{"compound": "tetragonal NbGaSb", "space_group": "P4/nmm", "method": "r2SCAN", "states at the Fermi level per eV per atom of its element (Nb 4d)": 0.86, "states at the Fermi level per eV per atom of its element (Ga 4s)": 0.013, "states at the Fermi level per eV per atom of its element (Ga 4p)": 0.22, "states at the Fermi level per eV per atom of its element (Sb 5s)": 0.011, "states at the Fermi level per eV per atom of its element (Sb 5p)": 0.16}
{"compound": "monoclinic LaNbF7", "space_group": "P2_1/c", "method": "r2SCAN+rVV10", "volume [Å³ per atom]": 13.5}
{"compound": "monoclinic K2TeCl6", "method": "HSE06", "theoretical least direct gap [eV]": 3.63, "theoretical band gap with spin-orbit coupling [eV]": 3.22, "theoretical least direct gap with spin-orbit coupling [eV]": 3.30}
{"compound": "orthorhombic TbErAg2Se4", "space_group": "Cmm2", "system": "H_{i}, at the defect's most favorable μ limit", "method": "r2SCAN with HSE06 band edges", "remark": "further charges may be stable", "formation energy with Fermi level at valence band top (charge +1) [eV]": 1.06, "formation energy with Fermi level at valence band top (charge -1) [eV]": 3.17}
{"compound": "NbIr2", "space_group": "P6/mmm", "method": "PBEsol", "density of states within about 0.2 eV of the Fermi level [states/eV per atom]": 1.071, "mean Fermi velocity [10⁵ m/s]": 4.822, "shear modulus (Hill average) [GPa]": 85.84, "Young's modulus (Hill average) [GPa]": 235.4, "elastic constant C11 [GPa]": 481.6, "elastic constant C12 [GPa]": 352.3}
{"compound": "cubic Rh3VS4", "space_group": "P-43m", "method": "r2SCAN", "mean Bader basin volume (Rh) [Å³]": 19.5, "mean Bader basin volume (V) [Å³]": 8.9, "mean Bader basin volume (S) [Å³]": 23.9}
{"compound": "rhombohedral Li2AgAsI6", "space_group": "R-3", "system": "at 2 GPa", "method": "PBEsol+D3", "theoretical smallest direct gap [eV]": 2.034}
{"compound": "MgZrO3", "space_group": "R3c", "system": "at 300 K", "method": "r2SCAN", "median free path (heat carriers) [nm]": 50, "median speed (heat carriers) [km/s]": 4.0, "median lifetime (heat carriers) [ps]": 12}